DFT results

Q: What does r²SCAN+rVV10 and r²SCAN give for AgInAl4Se8 [C2]?
A: The electron Frohlich coupling is 0.575, the electron polaron binding is 18 meV, the electron polaron mass is 0.25 m_e and the mean longitudinal polar phonon is 30 meV.